rocksalt GaN (Fm3̄m), hole carriers
functional: HSE06+SOC
Seebeck coefficient at 300 K and a carrier concentration of 1e+18 cm⁻³: 714 μV K⁻¹
Seebeck coefficient at 300 K and a carrier concentration of 1e+19 cm⁻³: 516 μV K⁻¹
Seebeck coefficient at 300 K and a carrier concentration of 1e+20 cm⁻³: 320 μV K⁻¹
Seebeck coefficient at 300 K and a carrier concentration of 1e+21 cm⁻³: 142 μV K⁻¹